When YLaBa8O10 (space group #75) is calculated with SevenNet-0 (machine-learned potential), the unit cell volume is 421.5 Å³ and the number of atoms in the cell is 20. When Eu2Ni12P7 (space group P-6) is calculated with PBE+U, the cell volume V (21 atoms) is 267.8 Å³. We ran PET-MAD-S 1.6 (machine-learned potential) on HfAg2Cl6 (space group #148) and found that its cell volume (hexagonal axes) is 683.7 Å³ and its number of atoms in the cell is 27. When GeSe2 (space group Fdd2) is calculated with SevenNet-l3i5 (machine-learned potential), the cell volume is 2455 Å³ and the number of formula units Z is 24. When Bi4Mn2MgCa (space group #25) is calculated with DFT-r2SCAN, the unit cell volume is 219.1 Å³ and the number of atoms in the cell is 8. When CdHgOSe (space group #156) is calculated with MACE-MPA-0 (machine-learned potential), the cell volume V (Z = 1) is 91.64 Å³ and the volume per atom is 22.91 Å³. We ran HISS on GaAl2Pt9 (space group #164) and found that its unit cell volume (Z = 1) is 174.2 Å³. We ran DFT-PBE on NbIr (space group P4/mmm) and found that its unit cell volume (2 atoms) is 32.12 Å³ and its volume per atom is 16.06 Å³. We ran SevenNet-0 (machine-learned potential) on CuLaSe2 (space group #194) and found that its cell volume V (8 atoms) is 268.2 Å³. We ran DFT-r2SCAN on Mn2CdHgS3Se (space group Pm) (remark: not the ground state) and found that its unit-cell volume (8 atoms) is 197.0 Å³. When Sr4CoNi3Ga8 (space group Cm) is calculated with DFT-PBEsol, the unit cell volume (32 atoms) is 623.1 Å³. We ran PET-OMat-S (machine-learned potential) on PdNi2 (space group I4/mmm) and found that its cell volume V is 74.36 Å³, its number of formula units Z is 2 and its volume per atom is 12.39 Å³. When NASICON-type sodium zirconium arsenate is calculated with DFT-r2SCAN, the volume of the conventional unit cell (hexagonal axes) is 1692 Å³ and the number of formula units Z is 6. When GaCo2Mg3 (space group #123) is calculated with DFT-HSE06 (remark: doubtful: it relaxed to a cell whose proportions differ from the given one's by over 8%), the cell volume V (Z = 1) is 103.6 Å³. When pyrope (Al2Mg3Si3O12) is calculated with revTPSS, the unit cell volume (Z = 8) is 1518 Å³. When AmI3 (americium(III) iodide) (space group #176) is calculated with LDA+U, the cell volume (Z = 2) is 278.9 Å³. When BiHg3ClI2 (space group #6) is calculated with LDA+SOC, the unit cell volume (7 atoms) is 238.8 Å³. We ran DFT-r2SCAN on GaTaHf (space group #129) and found that its unit cell volume (6 atoms) is 111.2 Å³ and its volume per atom is 18.53 Å³. We ran DFT-r2SCAN on WSi (space group Pm-3m) and found that its conventional cell volume (2 atoms) is 28.16 Å³ and its volume per atom is 14.08 Å³. When CsKZn2P2 (space group P-3m1) is calculated with DFT-PBEsol, the unit cell volume (6 atoms) is 152.0 Å³. We ran DFT-r2SCAN on Rb2UO4 (rubidium monouranate) (space group #139) and found that its cell volume V is 265.4 Å³ and its number of formula units Z is 2. We ran r²SCAN+rVV10 on CdB2SiO6 (space group R-3) and found that its unit-cell volume (hexagonal axes) is 271.4 Å³ and its number of formula units Z is 3. When Ag (space group Fm-3m) is calculated with SCC-DFTB (tight binding), the volume of the unit cell is 77.06 Å³ and the number of atoms in the cell is 4. When In2Y2La2O (space group #139) is calculated with DFT-r2SCAN, the unit-cell volume is 384.5 Å³ and the number of formula units Z is 2.